* ScAgPb (#194): r2SCAN meta-GGA unit cell volume 132.2 Å³, number of atoms in the cell 6
* CuS (F-43m): HSE06 hybrid DFT cell volume 139.7 Å³, number of atoms in the cell 8
* BiP (F-43m): r2SCAN meta-GGA unit cell volume (8 atoms) 271.1 Å³, volume per atom 33.89 Å³
* beta1-Cu3Al: EAM (force field) unit cell volume (16 atoms) 180.1 Å³